r2SCAN+rVV10 predicts that amorphous Sn₀.₆₇Si₀.₂₅W₀.₀₈Ox (remark: a learned potential made the glass; this method failed its lab check; its conductivities tend to be low) has an Allen-Feldman thermal conductivity at 100 K of 0.363 W m-1 K-1, an Allen-Feldman thermal conductivity at 150 K of 0.473 W m-1 K-1, an Allen-Feldman thermal conductivity at 200 K of 0.547 W m-1 K-1, an Allen-Feldman thermal conductivity at 250 K of 0.597 W m-1 K-1, an Allen-Feldman thermal conductivity at 400 K of 0.679 W m-1 K-1 and an Allen-Feldman thermal conductivity at 500 K of 0.706 W m-1 K-1. r2SCAN+rVV10 gives amorphous Si₀.₇₁Ba₀.₂₉Ox (remark: a learned potential made the glass; this method failed its lab check; its conductivities tend to be low) an Allen-Feldman thermal conductivity at 600 K of 0.718 W m-1 K-1. r2SCAN+rVV10 gives amorphous In₀.₅₃Ge₀.₂₈Ga₀.₁₉Ox (remark: a learned potential made the glass; this method failed its lab check; its conductivities tend to be low) an Allen-Feldman thermal conductivity at 100 K of 0.417 W m-1 K-1, an Allen-Feldman thermal conductivity at 150 K of 0.541 W m-1 K-1, an Allen-Feldman thermal conductivity at 200 K of 0.622 W m-1 K-1, an Allen-Feldman thermal conductivity at 250 K of 0.679 W m-1 K-1, an Allen-Feldman thermal conductivity at 400 K of 0.766 W m-1 K-1 and an Allen-Feldman thermal conductivity at 500 K of 0.793 W m-1 K-1. r2SCAN+rVV10 gives amorphous silicon-boron-carbon-nitrogen (62 at.% Si, 22 at.% B, 10 at.% C and 6 at.% N, ρ = 2.080 g/cm³) (remark: a learned potential made the glass; this method failed its lab check; its conductivities tend to be low) an Allen-Feldman thermal conductivity at 100 K of 0.371 W m-1 K-1, an Allen-Feldman thermal conductivity at 150 K of 0.510 W m-1 K-1, an Allen-Feldman thermal conductivity at 200 K of 0.593 W m-1 K-1, an Allen-Feldman thermal conductivity at 250 K of 0.644 W m-1 K-1, an Allen-Feldman thermal conductivity at 400 K of 0.712 W m-1 K-1 and an Allen-Feldman thermal conductivity at 500 K of 0.731 W m-1 K-1.